Simulation summary

## amorphous silicon aluminum scandium oxynitride (Al/(Si+Al+Sc) = 0.26, Sc/(Si+Al+Sc) = 0.06, N/(N+O) = 0.35)
r2SCAN meta-GGA results
remark: a learned potential made the glass
form. energy: -2.272 eV/atom

## a-Al0.72Si0.23Y0.05O1.62
r2SCAN meta-GGA results
remark: a learned potential made the glass
form. energy: -3.101 eV/atom

## amorphous silicon yttrium lanthanum oxynitride (Y/(Si+Y+La) = 0.24, La/(Si+Y+La) = 0.13, N/(N+O) = 0.38)
r2SCAN meta-GGA results
remark: a learned potential made the glass
form. energy: -2.488 eV/atom

## a-Al0.5Si0.29La0.21O1.65
r2SCAN meta-GGA results
remark: a learned potential made the glass
form. energy: -3.208 eV/atom

## amorphous As31Si14Ge8Se47
r²SCAN+D3 results
remark: a learned potential made the glass
form. energy: -0.143 eV/atom